- AlIr<sub>2</sub>NiZn<sub>2</sub>Zr<sub>3</sub> (space group Amm2): DFT (r2SCAN) wavelength (dip in reflectance) 660 nm, reflectance (dip in reflectance) 53 %
- PtS<sub>4</sub>Sn (space group P2/m): HSE06 + SOC undoped Seebeck coefficient with scattering by density of states (900 K) 130 μV/K
- BiPd<sub>2</sub>Pt (space group Pmma): DFT (r2SCAN) states at Fermi level with spin-orbit coupling 0.43 per eV per atom
- NdRu₂B₂ (space group Fddd): DFT (r2SCAN) unscreened plasma energy of free electrons 2.90 eV, least unscreened plasma energy over polarisations 2.11 eV, lowest plasmon 15.73 eV, sunlight absorbed by an opaque piece 48 %, daylight through a 10 nm film 23 %, width of hyperbolic range 0.00 eV